[r2SCAN] Ga4Au3IrLa2 [P-4m2]: plasma frequency = 4.03 eV, rms Fermi velocity = 5.19 ×10⁵ m/s, resistivity times mean free path = 16.2 ×10⁻¹⁶ Ω m², lowest plasma frequency = 1.73 eV, highest plasma frequency = 4.78 eV, resistivity times mean free path along best axis = 11.5 ×10⁻¹⁶ Ω m²
[r2SCAN] PdRb2Te3O12 [R-3m]: field gradient Vzz (Rb) = 1.12 ×10²¹ V/m², field gradient's asymmetry (Rb) = 0.00, quadrupole coupling size (Rb) = 3.61 MHz, highest NQR line (Rb) = 1.80 MHz, field gradient Vzz (Te) = -18.3 ×10²¹ V/m², field gradient's asymmetry (Te) = 0.13
[r2SCAN] Ti3GeO [Cmcm]: theoretical band gap = 0.00 eV
[r²SCAN+U] RbSrUO4 [I4mm]: electron effective mass = 3.50 m_e
[r²SCANh] AlGa3PAs3 [Pmm2], ε_[100] = +1.5%, uniaxial: theoretical smallest direct gap = 1.954 eV
[r2SCAN] β-TaLi3O4: formation energy = -2.71 eV/atom
[r2SCAN] Zr3Ge [I-4]: shear modulus = 57.8 GPa, Young's modulus = 148 GPa, Poisson ratio = 0.28, density = 6.79 g/cm³, hydrostatic bulk modulus = 114 GPa, universal anisotropy index = 0.05
[r²SCAN+D3(BJ)] NbCs3Se3Te [R3m]: electron effective mass = 1.18 m_e
[r2SCAN] CoTa4C2 [Cmcm]: states at Fermi level with spin-orbit coupling = 0.48 per eV per atom, cohesive energy with spin-orbit coupling = 7.69 eV/atom
[r2SCAN] C40 CrSi2 [P6222], +4.5% uniaxial strain along [11-20], other dimensions held: lowest optical phonon at the zone centre (negative if imaginary) = 199.8 cm⁻¹
[r²SCAN+SOC] Nb3B2 [P4/mbm], valence-band holes (remark: The undoped crystal's own electrons and holes change the coefficient by 10 μV/K or more up to 10²¹ per cm³ at 300 K, up to 10²¹ at 600 K and up to 10²¹ at 900 K, and the second set's often at heavier doping and lower temperature too. Those values hang on the overlap, and on giving electrons and holes the same relaxation time. r2SCAN can close a real gap): highest power factor over relaxation time (300 K) = 1.2 ×10¹⁰ W/(m K² s), highest power factor over relaxation time (600 K) = 2.9 ×10¹⁰ W/(m K² s), highest power factor over relaxation time (900 K) = 4.7 ×10¹⁰ W/(m K² s)
[r2SCAN] SnCoTm(101) surface [Pnma], TmSn-terminated, with Tm beneath: outer atoms move out from slab middle (Sn) = 0.05 Å, outer atoms move out from slab middle (Tm) = -0.14 Å
[r2SCAN] Cu3Mo2O9 [P-1], at 300 K: cubic forces at classical thermal displacements percent of harmonic = 16
[r²SCAN+rVV10] Sn2MgSe4 [C2]: field gradient Vzz (Mg) = -1.45 ×10²¹ V/m², field gradient's asymmetry (Mg) = 0.75, quadrupole coupling size (Mg) = 6.97 MHz, highest NQR line (Mg) = 1.92 MHz
[r²SCAN+rVV10] LaHICl [P63mc], calculated at 600 K: median free path (heat carriers) = 18 nm, median speed (heat carriers) = 2.0 km/s, median lifetime (heat carriers) = 7.3 ps
[r²SCAN+rVV10] Pt(111) deposited on GaF3(0001) (remark: this method failed a lab check: work of separation): work of separation = 0.97 J/m²